Q: What does r2SCAN meta-GGA give for Cu2MgO4 in I41/a?
A: The minimum copper–oxygen bond distance d$_{min}$ is 1.82 Å and the minimum magnesium–oxygen bond distance d$_{min}$ is 2.19 Å.